{"formula": "Be4GeSiSe4", "sg": "R3m", "xc": "r²SCAN", "unit cell volume (hexagonal axes, 30 atoms) [Å³]": 546.6}
{"formula": "orthorhombic Sr3Ag6Sn5", "sg": "Immm", "xc": "r²SCAN+rVV10", "cell volume V (28 atoms) [Å³]": 674.5, "volume per atom [Å³]": 24.09}
{"formula": "Ba(IO3)2", "sg": "Fdd2", "xc": "PBE", "cell volume [Å³]": 1452, "number of atoms in the cell": 72, "volume per atom [Å³]": 20.16}
{"formula": "tetragonal Tl2CaCdF6", "sg": "P4/mmm", "xc": "r²SCAN+rVV10", "volume of the conventional unit cell [Å³]": 330.6, "number of atoms in the cell": 20}
{"formula": "zinc-blende CdTe", "sg": "F-43m", "xc": "PW91", "unit cell volume [Å³]": 285.6, "number of formula units Z": 4}
{"formula": "cubic La2FeAlSe6", "sg": "Fm-3m", "xc": "PET-OMat-S (machine-learned potential)", "volume of the conventional unit cell [Å³]": 925.5, "number of atoms in the cell": 40, "volume per atom [Å³]": 23.14}
{"formula": "triclinic C6H14N4O4Se2", "sg": "P-1", "xc": "rVV10", "volume of the conventional unit cell (Z = 1) [Å³]": 316.3, "volume per atom [Å³]": 10.54}
{"formula": "monoclinic ordered Cs0.5Rb0.5AuTeSe2", "sg": "C2", "xc": "r²SCAN+D3(BJ)-ATM", "volume of the conventional unit cell (20 atoms) [Å³]": 658.2}
{"formula": "monoclinic CuZr2MoN4", "sg": "P2_1/m", "xc": "r²SCAN", "volume of the conventional unit cell (16 atoms) [Å³]": 178.9, "volume per atom [Å³]": 11.18}
{"formula": "monoclinic AuSnIn2", "sg": "Pm", "xc": "r²SCAN", "unit-cell volume (Z = 1) [Å³]": 99.63, "volume per atom [Å³]": 24.91}
{"formula": "rock salt titanium carbide", "sg": "Fm-3m", "xc": "PBEsol", "unit cell volume [Å³]": 79.37, "number of formula units Z": 4, "volume per atom [Å³]": 9.921}
{"formula": "tetragonal PtRh", "sg": "P4/mmm", "xc": "PET-MAD-S 1.6 (machine-learned potential)", "conventional cell volume [Å³]": 29.04, "number of formula units Z": 1}
{"formula": "AgAlSSe", "sg": "Cc", "xc": "PBE", "unit cell volume [Å³]": 373.6, "number of atoms in the cell": 16}
{"formula": "orthorhombic PbThF6", "sg": "Pmma", "xc": "r²SCAN+rVV10", "unit-cell volume [Å³]": 218.6, "number of formula units Z": 2}
{"formula": "orthorhombic TiBeB2", "sg": "Cmcm", "xc": "r²SCAN", "unit cell volume [Å³]": 132.5, "number of atoms in the cell": 16}
{"formula": "tetragonal HfNbCN", "sg": "P4/mmm", "xc": "PBE", "volume of the conventional unit cell [Å³]": 46.15, "number of formula units Z": 1, "volume per atom [Å³]": 11.54}